At the r2SCAN level, TaMn2Pd8 (C2/m, #12) shows a worst-axis resistivity scaling figure of merit ρ0 × λ of 31.4 ×10⁻¹⁶ Ω m².
According to r2SCAN, Ti2CuZn3 (Pmm2, #25) has a worst-axis resistivity scaling figure of merit ρ0 × λ of 58.4 ×10⁻¹⁶ Ω m² and a charge-current spin polarization Pj of -22 %.
According to r2SCAN, Ni2RuPtAl4 (R-3m, #166) has a worst-axis resistivity scaling figure of merit ρ0 × λ of 14.2 ×10⁻¹⁶ Ω m².
According to r2SCAN, EuNiIO6 (P312, #149) has a worst-axis resistivity scaling figure of merit ρ0 × λ of 243 ×10⁻¹⁶ Ω m² and a charge-current spin polarization Pj of 100 %.